Calculated properties

Crystal, Space group, System, Theory, Remark, Theoretical band gap [eV], measured
monoclinic C6Cl2N4S2, P2_1/c, -, rVV10, -, 0.98, -
CsVO3, Pbcm, -, hybrid DFT (HSE06), -, 4.71, "optical gap = 3.4 eV (absorption edge, approximate)"
monoclinic Fr2Ga2As2Se, C2/m, -, hybrid DFT (HSE06), -, 1.05, -
Hf2ZrTiSe8, C2/m, "sheet, 3 layers", HSE12s, -, 0.79, -
KMn2Cl6, C2/m, -, hybrid DFT (HSE06), -, 0.60, -
monoclinic C10H24N2NiO6, C2, -, hybrid DFT (HSE06), -, 5.56, -
tetragonal MnCo2Ir2ZnGa2, P4mm, -, DFT (r2SCAN), -, 0.00, -
tetragonal magnesium copper titanium sulfide (MgCu2TiS4), I-4, -, PBEsol+DMFT, -, 0.90, -
rhombohedral PdHf8Ge4Te8, R-3m, -, DFT (r2SCAN), -, 0.00, -
tetragonal LaAuAsO, P4/nmm, -, hybrid DFT (HSE06), -, 0.00, -
monoclinic silver rhodium silicide (AgRhSi2), P2_1/m, -, vdW-DF-cx, -, 0.00, -
cubic Mg-Ta-Ir-Zn compound MgTaIrZn, F-43m, -, DFT (PBEsol), doubtful: the gap is so narrow that the bands may be crossed or inverted, 0.02, -
In2Ga4N4SbAs, C2, -, hybrid DFT (HSE06), -, 0.00, -
CdP2, Pna21, -, hybrid DFT (HSE06), -, 2.11, CdP2 (phase not stated): band gap = 1.93 eV (approximate)
tetragonal Th-Pb compound ThPb, I4_1/amd, -, hybrid DFT (HSE06), -, 0.00, -
tetragonal NaCuHgSnS4, I-4, -, hybrid DFT (HSE06), -, 1.31, -